DFT (r2SCAN) gives Ba₂CaO₅Si [P4̄2m] (remark: doubtful: the cell and its end members may not have kept one structure) an enthalpy of mixing ΔH_mix from the P4̄3m end members Ba₃SiO₅ and Ca₃SiO₅ of 61.47 meV per atom.